Zn5CdO6 (R32) was studied in OFR2 (remark: doubtful: the cell and its end members may not have kept one structure), where its energy of mixing from CdO and ZnO in the P63/mmc structure equals 24.57 meV/atom.